DFT results

* YSeO₃F in P2₁/m, No. 11, Cr substitutional on Y (Cr_Y), optimal growth conditions for forming the defect: r2SCAN with HSE06 band edges energy of formation for net charge +3 with the electron chemical potential at the VBM 1.06 eV, energy of formation for net charge +2 with the electron chemical potential at the VBM 0.34 eV, energy of formation for net charge +1 with the electron chemical potential at the VBM 0.74 eV, energy of formation for net charge 0 with the electron chemical potential at the VBM 1.30 eV, energy of formation for net charge -1 with the electron chemical potential at the VBM 5.14 eV, energy of formation for net charge -2 with the electron chemical potential at the VBM 9.57 eV
* La3Pt2NiIn3 in P-62m: HSE06 hybrid DFT calculated band gap 0.00 eV
* BaNaAs in P6̄2m, No. 189: MS-B86bl ΔHf -0.91 eV atom⁻¹
* TiFe in Pm-3m: r2SCAN meta-GGA (remark: metallic, and in good metals electrons carry most of the heat) electronic thermal conductivity from the Wiedemann–Franz law at 300 K 110 W/m-K, B/G 1.77, longitudinal wave velocity 7.31 km s⁻¹, transverse acoustic velocity 4.15 km s⁻¹, average sound speed v_avg 4.62 km s⁻¹, Debye temperature 589 K, glass limit of κ_lat 1.6 W/m-K; vs experiment: Debye temperature = 529 K (CsCl type, Mossbauer lattice temperature from 78-295 K slope, bare Fe atom mass assumed, 57Fe Mossbauer recoil-free fraction)
* Cu₂SiSe₃ in Cc, No. 9: DFT (PBEsol) mean atomic volume 20.4 Å3/atom
* GaNi₁₄Mo in P4/mmm, No. 123: r2SCAN meta-GGA Ni–Ni nearest-neighbor distance 2.46 Å, first-neighbor distance r(Mo–Ni) 2.50 Å, first-neighbor distance r(Ni–Ga) 2.50 Å
* CaSiB in P-6m2: r2SCAN meta-GGA occupation n_3p per Si atom 3.0, occupied Si 3p band centre relative to EF -4.00 eV, occupation n_2p per B atom 3.1, occupied B 2p band centre relative to EF -3.75 eV
* NaSiBO₄ in P6₃, No. 173: r2SCAN meta-GGA largest longitudinal component of the piezoelectric stress tensor in any direction 0.50 C/m², longitudinal d_max 3.0 pC/N, max. shear d coefficient 3.0 pC/N, absolute hydrostatic piezoelectric constant dh 1.8 pC/N, maximum longitudinal g coefficient 49.3 mV m/N, maximum thickness-mode electromechanical coupling coefficient k_t² 2.3 %
* HfZn3 in Cmcm: r2SCAN meta-GGA Hf 5d contribution to N(EF) in states per eV per Hf atom 0.85, Zn 3d contribution to N(EF) in states per eV per Zn atom 0.012
* MgS₂ in Pa3̄, No. 205: HSE06+BSE binding energy E_bind of the lowest momentum-direct exciton 0.615 eV, excitation energy of the lowest-lying bright excitonic state 3.188 eV, n_BSE(589 nm) 2.439
* Na10SrSi12 in I-43m: r2SCAN meta-GGA VB1–VB2 splitting 0.00 eV
* Cu₂Rb₃Cl₇ in Ccce, No. 68, temperature: 300 K: r2SCAN+rVV10 percentage ratio of third-order to harmonic forces under classical thermal sampling 26, percent 4-phonon contribution to τ⁻¹ of heat-carrying phonons 17, percentage of lattice thermal conductivity from wave-like tunnelling 29
* Pt₃IrSi₈ in Pm3̄m, No. 221: MACE-MPA-0 (machine-learned potential) Hill shear modulus 30.55 GPa, VRH Young's modulus 86.07 GPa, C11 208.9 GPa, C12 131.1 GPa, C44 25.97 GPa, polycrystalline Poisson's ratio ν (Hill average) 0.409
* AuPd₅Y₂ in Pbam, No. 55: r2SCAN meta-GGA bare Drude plasma energy 4.08 eV, minimum unscreened ħω_p over polarizations 3.82 eV, lowest volume plasmon energy Ep 0.84 eV, photon-energy span of the clear window above the plasmon 0.00 eV, solar absorptivity of the opaque material 48 %, daylight transmission at 10 nm thickness 15 %
* Sr3MgZr4O12 in P-42m: HSE06 hybrid DFT calculated density 5.222 g cm⁻³, mean nearest-neighbor separation 2.162 Å, cell parameter a 5.695 Å, length of lattice vector c 8.275 Å, average distance from the Mg site to its 4 nearest neighbors 2.322 Å
* Sc2FeGe2 in Pbam: r2SCAN meta-GGA maximum spin moment within an atomic sphere 2.53 μB, average spin splitting in the highest 1 eV of occupied states 0.053 eV, average spin splitting in the lowest 1 eV of unoccupied states 0.070 eV, highest degree of spin polarisation of an electric current 13 %, min E(other magnetic orders) − min E(altermagnetic orders) 12 meV per magnetic atom